Simulation summary

[PBEsol] Cs3NbO8 (I-42m): conventional cell volume = 447.7 Å³, number of atoms in the cell = 24
[r²SCAN+U] CsIn2NpCl6 (R3, #146): conventional cell volume (hexagonal axes) = 1106 Å³, number of atoms in the cell = 30
[PET-OMat-S (machine-learned potential)] TaCo2P2 (P-3m1, #164): conventional cell volume = 66.27 Å³, number of formula units Z = 1
[r2SCAN] MgZn5Se2Te4 (P3m1, #156): conventional cell volume = 328.4 Å³, number of atoms in the cell = 12
[r2SCAN] Nd2Rh2Al (Cmce): conventional cell volume = 430.2 Å³, number of atoms in the cell = 20
[vdW-DF2] CsBiS2 (R3m): conventional cell volume (hexagonal axes, 12 atoms) = 400.9 Å³
[AM05] L12 TiNi3 (Pm-3m): conventional cell volume = 44.85 Å³, number of formula units Z = 1
[r2SCAN] AgGaSn (P4/nmm): conventional cell volume = 124.8 Å³, number of atoms in the cell = 6, volume per atom = 20.80 Å³
[r²SCAN+rVV10] Eu2Te5 (Cmcm, #63): conventional cell volume (28 atoms) = 871.4 Å³
[LDA] CdCu3S4 (P3m1, #156): conventional cell volume (8 atoms) = 144.4 Å³
[CHGNet 0.3.0+D3(BJ) (machine-learned potential)] sphalerite-type CdTe: conventional cell volume = 277.3 Å³, number of atoms in the cell = 8
[PET-MAD-S 1.6 (machine-learned potential)] tetragonal MoB: conventional cell volume (Z = 8) = 164.9 Å³
[PET-OMat-S (machine-learned potential)] Pt3TeO6 (R3): conventional cell volume (hexagonal axes, 30 atoms) = 408.2 Å³
[r2SCAN] Ra2LaSbO6 (R-3, #148): conventional cell volume (hexagonal axes) = 499.8 Å³, number of formula units Z = 3
[SevenNet-0 (machine-learned potential)] scheelite-type LuVO4: conventional cell volume (Z = 4) = 278.0 Å³
[r²SCAN+U] V2SiO4 (Pmma, #51): conventional cell volume (Z = 6) = 425.9 Å³